Ba5Sr2Au2 [P-3m1]
functional: DFT-r2SCAN
DOS at EF with SOC: 1.00 per eV per atom

BiZn2IrO8 [Cmmm]
functional: DFT-r2SCAN
DOS at EF with SOC: 0.12 per eV per atom

Mg2Ta2FeCoIr2 [P-4m2]
functional: DFT-r2SCAN
DOS at EF with SOC: 0.41 per eV per atom
cohesive energy including spin-orbit coupling: 5.44 eV per atom

HoPdTl [P-62m]
functional: DFT-r2SCAN
DOS at EF with SOC: 0.71 per eV per atom

Li4Sc3PaS8 [R-3m]
functional: DFT-r2SCAN
DOS at EF with SOC: 0.40 per eV per atom

Zr5Pb3Sb [P6_3/mcm]
functional: DFT-r2SCAN
DOS at EF with SOC: 0.42 per eV per atom

La2MgIr4Si3 [P-4m2]
functional: DFT-r2SCAN
DOS at EF with SOC: 0.61 per eV per atom
cohesive energy including spin-orbit coupling: 5.87 eV per atom

TaIr2 [Cmmm]
functional: DFT-r2SCAN
DOS at EF with SOC: 0.42 per eV per atom
cohesive energy including spin-orbit coupling: 7.49 eV per atom

Hf3CoTe [P21/m]
functional: DFT-r2SCAN
DOS at EF with SOC: 0.78 per eV per atom

Y2Cu3Au [Fmmm]
functional: DFT-r2SCAN
DOS at EF with SOC: 0.50 per eV per atom

Eu3SbO6 [R-3]
functional: DFT-r2SCAN
DOS at EF with SOC: 1.40 per eV per atom

Hf4NiGa [P4/mcc]
functional: DFT-r2SCAN
DOS at EF with SOC: 1.00 per eV per atom

Ho7Au2Te2 [C2/m]
functional: DFT-r2SCAN
remark: 4f levels left out
DOS at EF with SOC: 0.60 per eV per atom

NbWAl6 [P4/mmm]
functional: DFT-r2SCAN
DOS at EF with SOC: 0.38 per eV per atom
cohesive energy including spin-orbit coupling: 4.74 eV per atom

Ag2Te2S [C2/m]
functional: r²SCAN+rVV10
DOS at EF with SOC: 0.39 per eV per atom

MgAu5Sb [P4/mmm]
functional: DFT-r2SCAN
DOS at EF with SOC: 0.39 per eV per atom